{"compound": "BiInSe3", "space_group": "R3m", "method": "r2SCAN+rVV10", "volume of the conventional unit cell (hexagonal axes, 15 atoms) [Å³]": 407.6, "volume per atom [Å³]": 27.17}